First-principles data

Compound, Space group, Method, Result
Ce2AuP2O, "P-1, triclinic", r2SCAN meta-GGA, volume magnetization μ_0M 0.19 T
LaTaSbO6, "P312, trigonal", DFT-LDA, average DOS within approximately ±0.2 eV of the Fermi level 0.460 states/eV per atom